1. ScHf2Fe9 (R-3m), +4.5% biaxial strain in the (0001) plane: PBEsol+DMFT γ_el 185.2 mJ/(mol K²)